| compound | space group | theory | result | lab value |
|---|---|---|---|---|
| Hf2RuB2 | P4/mbm | r2SCAN | energy above hull 83 meV/atom; cohesive energy 7.19 eV/atom; states at Fermi level 0.27 per eV per atom; unenhanced Sommerfeld coefficient 3.15 mJ/(mol K²); density 12.51 g/cm³; formation energy with spin-orbit coupling -0.909 eV/atom | - |
| monoclinic Hf₂CuGe₂ | C2/m | r2SCAN | energy above hull 21 meV/atom; cohesive energy 5.46 eV/atom; states at Fermi level 0.37 per eV per atom; unenhanced Sommerfeld coefficient 4.40 mJ/(mol K²); density 11.25 g/cm³; formation energy with spin-orbit coupling -0.585 eV/atom | - |
| tetragonal Ta₅Mo₄Pt | P4/mmm | r2SCAN | energy above hull 44 meV/atom; cohesive energy 7.08 eV/atom; states at Fermi level 0.55 per eV per atom; unenhanced Sommerfeld coefficient 13.0 mJ/(mol K²); density 14.76 g/cm³; formation energy with spin-orbit coupling -0.290 eV/atom | - |
| CeNi2Ge2 | I4/mmm | r2SCAN | energy above hull 18 meV/atom; cohesive energy 4.89 eV/atom; states at Fermi level 0.98 per eV per atom; unenhanced Sommerfeld coefficient 11.55 mJ/(mol K²); density 8.03 g/cm³ | Sommerfeld coefficient 350 mJ/(mol K²) (heavy-fermion low-temperature C/T) |
| MgTiNiIr | F-43m | r2SCAN | energy above hull 36 meV/atom; cohesive energy 5.12 eV/atom; states at Fermi level 0.63 per eV per atom; unenhanced Sommerfeld coefficient 5.92 mJ/(mol K²); density 9.52 g/cm³; formation energy with spin-orbit coupling -0.565 eV/atom | - |
| tetragonal NiSiP₂ | P4̄m2 | r2SCAN | energy above hull 56 meV/atom; cohesive energy 4.34 eV/atom; states at Fermi level 0.40 per eV per atom; unenhanced Sommerfeld coefficient 3.72 mJ/(mol K²); density 3.70 g/cm³ | - |
| tetragonal LaAg₂GaAl | P4/nmm | r2SCAN | energy above hull 74 meV/atom; cohesive energy 3.61 eV/atom; states at Fermi level 0.59 per eV per atom; unenhanced Sommerfeld coefficient 6.90 mJ/(mol K²); density 7.03 g/cm³ | - |
| ZrNb2As | Cmcm | r2SCAN | energy above hull 82 meV/atom; cohesive energy 6.02 eV/atom; states at Fermi level 0.44 per eV per atom; unenhanced Sommerfeld coefficient 4.12 mJ/(mol K²); density 7.84 g/cm³ | - |
| triclinic Pd₄Cu₂Zn | P1 | r2SCAN | energy above hull 82 meV/atom; cohesive energy 3.87 eV/atom; states at Fermi level 0.37 per eV per atom; unenhanced Sommerfeld coefficient 6.09 mJ/(mol K²); density 10.56 g/cm³ | - |
| cubic La₃Rh₃Te₄ | I4̄3d | r2SCAN | energy above hull 54 meV/atom; cohesive energy 5.00 eV/atom; states at Fermi level 1.41 per eV per atom; unenhanced Sommerfeld coefficient 33.1 mJ/(mol K²); density 8.29 g/cm³; formation energy with spin-orbit coupling -1.275 eV/atom | - |
| monoclinic TlMnGeSe₃ | P2₁/m | r2SCAN+rVV10 | energy above hull 56 meV/atom; cohesive energy 3.52 eV/atom; states at Fermi level 0.33 per eV per atom; unenhanced Sommerfeld coefficient 4.68 mJ/(mol K²); density 6.18 g/cm³; formation energy with spin-orbit coupling -0.494 eV/atom | - |
| Ta2RhS6 | C2/m | r2SCAN+rVV10 | energy above hull 63 meV/atom; cohesive energy 5.52 eV/atom; states at Fermi level 0.22 per eV per atom; unenhanced Sommerfeld coefficient 4.59 mJ/(mol K²); density 6.31 g/cm³; formation energy with spin-orbit coupling -0.966 eV/atom | - |